First-principles data

DFT-PBEsol gives a cadmium atom occupying an aluminum lattice site (Cd$_{Al}$) in Ti$_{3}$AlC (space group R$\bar{3}$m) (site fraction 1/7) a substitution energy of 0.5 eV.
PET-OMAD-S (machine-learned potential) predicts that Zn substituting for Pd in PdNi3GeSi3 (space group R3) (1 in 4) has a substitution energy of 1.9 eV.
DFT-PBEsol predicts that an antimony atom occupying an iridium lattice site (Sb$_{Ir}$) in L12 NbIr$_{3}$ (site fraction 1/24) has a substitution energy of 1.8 eV.